Calculated properties

With HISS, we obtain for Mg$_2$Zn$_4$Se$_5$Te (P3m1) a unit-cell volume of 298.3 Å³ and a number of atoms in the cell of 12.
Calculations on KCuNpCl$_6$ (P$\bar{3}$1c) with r2SCAN+U+rVV10 yield a unit cell volume (Z = 2) of 513.9 Å³.
With r2SCAN+rVV10, we obtain for RbCo$_2$O$_3$(TeO$_3$) (R3) a volume of the unit cell (hexagonal axes) of 449.7 Å³ and a number of formula units Z of 3.
With r2SCAN+rVV10, we obtain for TiSnSe$_3$ (Pnma) a conventional cell volume of 491.8 Å³, a number of formula units Z of 4 and a volume per atom of 24.59 Å³.
Calculations on YScGa$_2$N$_4$ (Cm) with SevenNet-0 (machine-learned potential) yield a unit cell volume of 187.0 Å³, a number of formula units Z of 2 and a volume per atom of 11.69 Å³.
With MACE-MPA-0 (machine-learned potential), we obtain for Y$_2$ZrSiO$_7$ (Cm) a unit-cell volume (Z = 2) of 331.6 Å³.
Calculations on SrAg$_2$Al (Pnma) with r²SCAN yield a conventional cell volume (16 atoms) of 367.7 Å³ and a volume per atom of 22.98 Å³.
Calculations on Sc$_2$Fe$_9$Al$_8$ (R$\bar{3}$m) with r²SCAN yield a conventional cell volume (hexagonal axes, 57 atoms) of 799.1 Å³.
Calculations on BaScCuSe$_3$ (Cmcm) with PBEsol yield a volume of the unit cell of 554.3 Å³ and a number of atoms in the cell of 24.
With MEAM (force field), we obtain for Fe2Co (I4/mmm) a volume of the unit cell (Z = 2) of 69.88 Å³.
Calculations on CuAl$_2$Se$_3$I (Cm) with r2SCAN+D3(BJ)-ATM yield a unit cell volume of 349.6 Å³, a number of atoms in the cell of 14 and a volume per atom of 24.97 Å³.
Calculations on Ti$_4$C (R$\bar{3}$m) with r²SCAN yield a volume of the conventional unit cell (hexagonal axes, Z = 3) of 224.2 Å³.
With r2SCAN+U, we obtain for Rb$_2$CaCuF$_6$ (P4/mmm) a cell volume of 155.4 Å³ and a number of atoms in the cell of 10.
With r2SCAN+rVV10, we obtain for Ba$_4$Bi$_3$HgO$_{12}$ (P4/m) a volume of the conventional unit cell (40 atoms) of 636.0 Å³.
With PET-OMat-S (machine-learned potential), we obtain for K$_2$ZnCdAs$_2$ (P$\bar{4}$m2) a conventional cell volume of 162.2 Å³ and a number of formula units Z of 1.
Calculations on Mo3TiV2C6 (P3m1) with PET-OMAD-S (machine-learned potential) yield a volume of the conventional unit cell of 115.6 Å³, a number of atoms in the cell of 12 and a volume per atom of 9.630 Å³.